First-principles data

Within r²SCAN, K2Ag2GeS4 [Fddd] is found to have a high-frequency edge of the phonon DOS of 397 cm⁻¹, a first moment of the normalized phonon density of states of 164 cm⁻¹, a Debye temperature from the mean phonon frequency of 315 K, a largest frequency gap in the phonon band structure of 19 cm⁻¹, a zero-point energy correction of 30.5 meV/atom and a heat capacity per unit mass at constant volume and 298 K of 0.422 kJ/(kg K).
Experiment gives WOCl4 (tetragonal, I4) a formation enthalpy of -671.1 kJ/mol (298 K). Within LDA, triclinic tungsten tetrachloride oxide [P1̄, No. 2] (remark: doubtful: it includes the strain energy of another functional's geometry) is found to have an E_f of -1.3 eV atom⁻¹.
Ca3GeO [Pnma] (at 300 K) was studied in r²SCAN, where its intragrain lattice thermal conductivity along a for a grain size of 100 nm equals 2.7 W m-1 K-1, its lattice thermal conductivity along the b axis within a single 100 nm grain equals 2.4 W m-1 K-1 and its c-axis lattice thermal conductivity of a single 100 nm grain equals 2.6 W m-1 K-1.
monoclinic PtCaTl₂O₆ [P2₁/c, No. 14] was studied in r²SCAN, where its distance to the convex hull equals 40 meV/atom, its cohesion energy equals 4.18 eV atom⁻¹, its mass per unit volume equals 9.45 g cm⁻³ and its formation energy E_f calculated with spin–orbit coupling (SOC) equals -1.268 eV atom⁻¹.